DFT results

According to r²SCAN+rVV10, C15 Cr2Zr [Fd-3m, no. 227] has a calculated bandgap energy of 0.0 eV.